Lu3AlO6 (space group Ia-3) / DFT-r2SCAN / density ρ: 8.60 g/cm3 / formation energy ΔE_cp relative to the most competing phases: 140 meV per atom / atomisation energy per atom: 6.96 eV atom⁻¹
Cu2HgSiSe3S (space group Cm) / DFT-r2SCAN / density ρ: 5.990 g/cm3 / avg. NN distance r_NN: 2.301 Å / a: 8.023 Å / b: 8.051 Å / unit-cell parameter c: 6.668 Å / angle between the a and c axes of the conventional cell: 126.5 °
Ir2WTe6 (space group R3m) / r2SCAN+rVV10 / density ρ: 9.79 g/cm3 / formation energy ΔE_cp relative to the most competing phases: 76 meV per atom / atomisation energy per atom: 4.48 eV atom⁻¹ / density of states at the Fermi level: 0.38 per eV per atom
ZrOTe (space group P4/nmm) / DFT-r2SCAN / density ρ: 6.276 g/cm3 / avg. NN distance r_NN: 2.483 Å / a: 3.657 Å / unit-cell parameter c: 9.294 Å / average nearest-neighbor distance at the 13-coordinate Te site: 3.430 Å
glassy (Al2O3)0.333(SiO2)0.667 / a learned potential / density ρ: 2.465 g/cm3 / atomic density: 73.510 atoms/nm³ / average cation coordination number: 4.150
amorphous Sn79In21 oxide / r2SCAN+rVV10 (remark: a learned potential made the glass) / density ρ: 6.663 g/cm3 / Young modulus: 129.059 GPa / average cation coordination number: 5.913 / average bond length: 2.090 Å / formation energy per atom: -1.750 eV atom⁻¹
glassy (Ta2O5)0.443(PbO)0.473(Al2O3)0.084 / r2SCAN+rVV10 (remark: a learned potential made the glass) / density ρ: 7.59 g/cm3
Sr2Ag4Nb3O10 (space group Cmmm) / r2SCAN+rVV10 / density ρ: 6.40 g/cm3 / formation energy ΔE_cp relative to the most competing phases: 79 meV per atom / atomisation energy per atom: 5.82 eV atom⁻¹ / density of states at the Fermi level: 0.09 per eV per atom